compound, symmetry, method, result
BaSn5, P6/mmm, DFT-r2SCAN, unscreened plasma energy of free electrons 6.55 eV; least unscreened plasma energy over polarisations 3.36 eV; lowest plasmon 11.92 eV; plasmonic quality −ε1/ε2 at 633 nm 0.65; sunlight absorbed by an opaque piece 28 %
ordered Mg0.5Zn0.5Hf2, No. 123, DFT-r2SCAN, unscreened plasma energy of free electrons 3.49 eV; least unscreened plasma energy over polarisations 2.61 eV; lowest plasmon 15.55 eV; plasmonic quality −ε1/ε2 at 633 nm 0.07; sunlight absorbed by an opaque piece 44 %; daylight through a 10 nm film 22 %
Chevrel-phase ErMo6Se8, -, DFT-r2SCAN, unscreened plasma energy of free electrons 1.26 eV; least unscreened plasma energy over polarisations 0.83 eV; lowest plasmon 21.26 eV; sunlight absorbed by an opaque piece 60 %; daylight through a 10 nm film 26 %; width of hyperbolic range 0.00 eV
Ni7Ga2Ge2, No. 187, DFT-r2SCAN, unscreened plasma energy of free electrons 4.85 eV; least unscreened plasma energy over polarisations 2.22 eV; lowest plasmon 16.78 eV; plasmonic quality −ε1/ε2 at 633 nm 0.39; sunlight absorbed by an opaque piece 39 %; daylight through a 10 nm film 38 %
Cu2AlGeTe4, No. 121, r²SCAN+rVV10, unscreened plasma energy of free electrons 2.29 eV; least unscreened plasma energy over polarisations 1.00 eV; lowest plasmon 15.85 eV; interband onset 0.68 eV; sunlight absorbed by an opaque piece 68 %; daylight through a 10 nm film 56 %
Ca2Pt3ZnGe4, No. 115, DFT-r2SCAN, unscreened plasma energy of free electrons 5.20 eV; least unscreened plasma energy over polarisations 4.14 eV; lowest plasmon 14.62 eV; plasmonic quality −ε1/ε2 at 633 nm 0.57; sunlight absorbed by an opaque piece 37 %; daylight through a 10 nm film 38 %
TiIrP, P21/m, DFT-r2SCAN, unscreened plasma energy of free electrons 1.91 eV; least unscreened plasma energy over polarisations 1.23 eV; lowest plasmon 22.95 eV; sunlight absorbed by an opaque piece 46 %; daylight through a 10 nm film 18 %; width of hyperbolic range 0.00 eV
Li2AgSn, No. 225, DFT-r2SCAN, unscreened plasma energy of free electrons 7.17 eV; lowest plasmon 12.21 eV; plasmonic quality −ε1/ε2 at 633 nm 0.16; sunlight absorbed by an opaque piece 30 %; daylight through a 10 nm film 25 %; mean interband ε2 from 800 to 2500 nm 15
Ba2CaAuO6, No. 225, DFT-r2SCAN, unscreened plasma energy of free electrons 1.29 eV; lowest plasmon 6.17 eV; sunlight absorbed by an opaque piece 84 %; daylight through a 10 nm film 94 %; mean interband ε2 from 800 to 2500 nm 2.0
La2MgRh4Bi3, No. 115, DFT-r2SCAN, unscreened plasma energy of free electrons 2.87 eV; least unscreened plasma energy over polarisations 2.40 eV; lowest plasmon 11.60 eV; sunlight absorbed by an opaque piece 47 %; daylight through a 10 nm film 27 %; width of hyperbolic range 0.00 eV
Sr2LaYS4, P2/m, r²SCAN+rVV10, unscreened plasma energy of free electrons 4.18 eV; least unscreened plasma energy over polarisations 3.66 eV; lowest plasmon 2.07 eV; width of clear window above plasmon 1.77 eV; sunlight absorbed by an opaque piece 53 %; daylight through a 10 nm film 85 %
Sr2Pt8P, No. 38, DFT-r2SCAN, unscreened plasma energy of free electrons 3.59 eV; least unscreened plasma energy over polarisations 2.65 eV; plasmonic quality −ε1/ε2 at 633 nm 0.26; sunlight absorbed by an opaque piece 38 %; daylight through a 10 nm film 22 %; width of hyperbolic range 0.00 eV
HoMoC2, No. 62, DFT-r2SCAN, unscreened plasma energy of free electrons 3.31 eV; least unscreened plasma energy over polarisations 2.76 eV; lowest plasmon 17.13 eV; sunlight absorbed by an opaque piece 49 %; daylight through a 10 nm film 26 %; width of hyperbolic range 0.00 eV
SrAu5Al2, Immm, DFT-r2SCAN, unscreened plasma energy of free electrons 5.61 eV; least unscreened plasma energy over polarisations 4.74 eV; lowest plasmon 11.36 eV; plasmonic quality −ε1/ε2 at 633 nm 0.88; sunlight absorbed by an opaque piece 26 %; daylight through a 10 nm film 26 %
LaNi2AsP, P4/nmm, DFT-r2SCAN, unscreened plasma energy of free electrons 3.68 eV; least unscreened plasma energy over polarisations 2.81 eV; lowest plasmon 16.29 eV; sunlight absorbed by an opaque piece 48 %; daylight through a 10 nm film 31 %; width of hyperbolic range 0.00 eV
YSc2Mg5, I4/mmm, DFT-r2SCAN, unscreened plasma energy of free electrons 3.30 eV; least unscreened plasma energy over polarisations 3.06 eV; lowest plasmon 11.82 eV; plasmonic quality −ε1/ε2 at 633 nm 0.17; sunlight absorbed by an opaque piece 40 %; daylight through a 10 nm film 25 %
La2Au7Al12, No. 147, DFT-r2SCAN, unscreened plasma energy of free electrons 4.02 eV; least unscreened plasma energy over polarisations 3.47 eV; lowest plasmon 14.32 eV; plasmonic quality −ε1/ε2 at 633 nm 0.10; sunlight absorbed by an opaque piece 38 %; daylight through a 10 nm film 18 %
LaY2Sb3, No. 71, r²SCAN+rVV10, unscreened plasma energy of free electrons 1.79 eV; lowest plasmon 14.47 eV; sunlight absorbed by an opaque piece 60 %; daylight through a 10 nm film 36 %; width of hyperbolic range 0.00 eV; mean interband ε2 from 800 to 2500 nm 9.4
Hf2TiC2, No. 12, DFT-r2SCAN, unscreened plasma energy of free electrons 3.21 eV; least unscreened plasma energy over polarisations 2.34 eV; lowest plasmon 19.97 eV; sunlight absorbed by an opaque piece 51 %; daylight through a 10 nm film 35 %; width of hyperbolic range 0.00 eV
Sc6PtCu5, No. 65, DFT-r2SCAN, unscreened plasma energy of free electrons 4.25 eV; least unscreened plasma energy over polarisations 3.92 eV; lowest plasmon 12.99 eV; plasmonic quality −ε1/ε2 at 633 nm 0.55; sunlight absorbed by an opaque piece 40 %; daylight through a 10 nm film 54 %
La3HfPd12, P4/mmm, DFT-r2SCAN, unscreened plasma energy of free electrons 3.74 eV; least unscreened plasma energy over polarisations 3.59 eV; lowest plasmon 1.00 eV; width of clear window above plasmon 0.00 eV; sunlight absorbed by an opaque piece 52 %; daylight through a 10 nm film 14 %
Sr2MgIn4Al3, No. 115, DFT-r2SCAN, unscreened plasma energy of free electrons 4.01 eV; least unscreened plasma energy over polarisations 1.99 eV; lowest plasmon 11.59 eV; sunlight absorbed by an opaque piece 40 %; daylight through a 10 nm film 15 %; width of hyperbolic range 0.16 eV
YMg2Pd3, No. 123, DFT-r2SCAN, unscreened plasma energy of free electrons 6.14 eV; least unscreened plasma energy over polarisations 5.92 eV; lowest plasmon 9.81 eV; plasmonic quality −ε1/ε2 at 633 nm 0.80; sunlight absorbed by an opaque piece 30 %; daylight through a 10 nm film 41 %
Y3Ag5Zn6, No. 71, DFT-r2SCAN, unscreened plasma energy of free electrons 4.12 eV; least unscreened plasma energy over polarisations 3.29 eV; lowest plasmon 11.62 eV; plasmonic quality −ε1/ε2 at 633 nm 0.91; sunlight absorbed by an opaque piece 30 %; daylight through a 10 nm film 33 %
Cr2Co3Ni3, Pmmm, DFT-r2SCAN, unscreened plasma energy of free electrons 3.79 eV; least unscreened plasma energy over polarisations 3.47 eV; lowest plasmon 11.53 eV; plasmonic quality −ε1/ε2 at 633 nm 0.11; sunlight absorbed by an opaque piece 33 %; daylight through a 10 nm film 9 %
Cu10Zn, No. 12, DFT-r2SCAN, unscreened plasma energy of free electrons 8.84 eV; least unscreened plasma energy over polarisations 8.71 eV; lowest plasmon 10.44 eV; plasmonic quality −ε1/ε2 at 633 nm 1.8; sunlight absorbed by an opaque piece 18 %; daylight through a 10 nm film 43 %
PdBe5, No. 216, DFT-r2SCAN, unscreened plasma energy of free electrons 3.27 eV; lowest plasmon 19.40 eV; sunlight absorbed by an opaque piece 51 %; daylight through a 10 nm film 24 %; mean interband ε2 from 800 to 2500 nm 18
RuRhZnGe, F-43m, DFT-r2SCAN, unscreened plasma energy of free electrons 6.19 eV; lowest plasmon 19.71 eV; sunlight absorbed by an opaque piece 44 %; daylight through a 10 nm film 25 %; mean interband ε2 from 800 to 2500 nm 12
Ti2Pd9Te, No. 123, DFT-r2SCAN, unscreened plasma energy of free electrons 3.13 eV; least unscreened plasma energy over polarisations 2.03 eV; sunlight absorbed by an opaque piece 39 %; daylight through a 10 nm film 13 %; width of hyperbolic range 0.00 eV; mean interband ε2 from 800 to 2500 nm 35
LaAuZn2, No. 216, DFT-r2SCAN, unscreened plasma energy of free electrons 4.22 eV; lowest plasmon 12.88 eV; plasmonic quality −ε1/ε2 at 633 nm 1.1; sunlight absorbed by an opaque piece 32 %; daylight through a 10 nm film 38 %; mean interband ε2 from 800 to 2500 nm 57
Au3Sb, No. 62, DFT-r2SCAN, unscreened plasma energy of free electrons 4.42 eV; least unscreened plasma energy over polarisations 3.45 eV; plasmonic quality −ε1/ε2 at 633 nm 0.76; sunlight absorbed by an opaque piece 27 %; daylight through a 10 nm film 19 %; width of hyperbolic range 0.00 eV
BaCu9Ge4, No. 140, DFT-r2SCAN, unscreened plasma energy of free electrons 3.27 eV; least unscreened plasma energy over polarisations 3.04 eV; lowest plasmon 14.85 eV; plasmonic quality −ε1/ε2 at 633 nm 0.22; sunlight absorbed by an opaque piece 38 %; daylight through a 10 nm film 19 %